Computed values

r²SCAN predicts that tetragonal Ag1 Al1 Y2 [P4/mmm] has an EFG V_zz (Y) of -1.36 ×10²¹ V/m², an Y quadrupolar asymmetry parameter η_Q of 0.00, an EFG V_zz (Ag) of 1.04 ×10²¹ V/m², an Ag quadrupolar asymmetry parameter η_Q of 0.00, an EFG V_zz (Al) of -1.80 ×10²¹ V/m² and an Al quadrupolar asymmetry parameter η_Q of 0.00.
GGA-PBEsol predicts that monoclinic silica (SiO2) [Cc] has a lowest Γ-point phonon frequency excluding acoustic modes (imaginary reported as negative) of 36.24 cm-1, a ⟨ε_∞⟩ of 2.222 and a n_∞ (orientational average) of 1.491. When it is measured, the refractive index is 1.47 (tridymite, at 589 nm, average over directions). When SiO2 (amorphous) is measured, the electronic permittivity is 2.15 (high-frequency dielectric constant).
r2SCAN+U+rVV10 predicts that hexagonal Cl3 K1 V1 [P63/mmc] has a mean local plus induced spin moment per V atom of 3 μB.
r²SCAN predicts that tetragonal Ba5 Bi1 Pd2 [I4/mcm] has an absolute value of eQV_zz/h at the bismuth nucleus of 20.6 MHz and a highest Bi NQR frequency of 3.44 MHz.
r²SCAN gives the rhombohedral Bi3 In1 O6 (21-34) surface [R-3] (O-terminated, with O and Bi2O beneath, from the bulk band edges) a surface ionization potential (IP) of 5.2 eV.
r2SCAN+rVV10 predicts that H2S·2HF [P1] has a splitting of the top two valence bands of 1.86 eV.
r²SCAN gives orthorhombic Gd2 Ni1 Rh1 [Pmc21] a degree of elongation of the equilibrium particle shape of 1.07, an equilibrium crystal shape (ECS) flatness of 1.04, a fraction of the Wulff shape covered by the predominant {hkl} family of 27.9 %, a mean surface energy of the equilibrium morphology of 1.22 J m⁻², a formation energy at a particle size of 5 nm of -0.341 eV atom⁻¹ and an equilibrium morphology sphericity of 0.95.
r²SCAN predicts that orthorhombic Rh5 Y6 Zn1 [Immm] has an Y 4d PDOS at E_F (states/eV/Y atom) of 0.43, a Rh 4d PDOS at E_F (states/eV/Rh atom) of 0.38 and a Zn 3d PDOS at E_F (states/eV/Zn atom) of 0.012.
r2SCAN+rVV10 predicts that monoclinic Ba2 Bi4 Ca3 [P21/c] has an E_hull of 0.0 meV/atom, a cohesive energy (E_coh) of 3.49 eV atom⁻¹, a volumetric mass density of 6.38 g cm⁻³ and a formation energy E_f calculated with spin–orbit coupling (SOC) of -1.110 eV atom⁻¹.
r²SCAN predicts that Ti5NbAl4 [P4/mmm] has a ħω_p (intraband, unscreened) of 3.01 eV, a smallest principal value of unscreened ħω_p of 1.09 eV, an energy of the lowest plasmon mode of 17.04 eV, a localised surface plasmon Q factor (−ε_1/ε_2) for 633 nm light of 0.08, a solar energy absorption of an opaque layer of 41 % and a light transmittance τ_v of a 10 nm layer of 20 %.
r2SCAN with spin–orbit coupling gives valence-band holes in cubic lead titanate a maximum power factor divided by relaxation time at room temperature of 9.8 ×10¹⁰ W/(m K² s), a maximum power factor divided by relaxation time at 600 K of 26 ×10¹⁰ W/(m K² s) and a maximum power factor divided by relaxation time at 900 K of 59 ×10¹⁰ W/(m K² s).
r²SCAN gives hexagonal barium aluminate [P63] a highest linear electro-optical (Pockels) coefficient of 0.83 pm/V, a max. electro-optic FOM (n³r) of 4.03 pm/V and a largest n³r divided by the dielectric constant along the field of 0.37 pm/V.
r²SCAN predicts that BiGaZrO5 [C2/c] has a m_e* of 1.10 m0.
r2SCAN+U, by a search for non-collinear orders predicts that trigonal Fe6 In4 Mn1 O18 Sn1 [P312] has a net magnetisation with non-collinear spins allowed of 3.95 μB per formula unit.
r²SCAN predicts that BaSr3Np2N6 [C2/m] has a magnitude of the Np spin magnetic moment with spin-orbit coupling of 1.58 μB.
r²SCAN gives Ba2Pd4Zn3Ga [P-4m2] a formation energy per atom of -0.6 eV atom⁻¹.
r2SCAN+rVV10 gives BaLaMnTe4 [P21/m] a NN Mn–Te separation of 2.63 Å, a NN La–Te separation of 3.27 Å and a NN Ba–Te separation of 3.45 Å.
r²SCAN gives tetragonal Mg1 Sc1 Zr1 [I4/mmm] a formation energy per atom of 0.2 eV atom⁻¹.
r2SCAN+rVV10 predicts that tetragonal Cl4 I2 Rb2 Se1 [I4/m] has a NN Se–Cl separation of 2.42 Å, a NN Se–I separation of 2.79 Å and a NN Rb–Cl separation of 3.53 Å.
r2SCAN+rVV10 predicts that triclinic C10H22O2Sn [P-1] has a single-crystal elastic constant C24 of 1.5 GPa, a single-crystal elastic constant C25 of -2.5 GPa, a single-crystal elastic constant C26 of -0.1 GPa, a single-crystal elastic constant C34 of -1.2 GPa, a single-crystal elastic constant C35 of 2.2 GPa and a single-crystal elastic constant C36 of 1.0 GPa.
r2SCAN+rVV10 predicts that orthorhombic Hf8 In1 Sb4 Si8 Te4 [Cmmm] has a magnetic moment per atom of 0.0 Bohr magnetons per atom.
r²SCAN predicts that monoclinic Co1 Sn3 Y3 [C2/m] has a magnitude of the Co spin magnetic moment with spin-orbit coupling of 1.59 μB.
PET-OMat-S+D3(BJ) (machine-learned potential) predicts that monoclinic ordered AlSe0.5S0.5 [Cm] has a V/N of 23 A^3/atom.
r²SCAN gives rhombohedral Bi2 La1 Pd2 Sc1 [R3m] a V/N of 25 A^3/atom.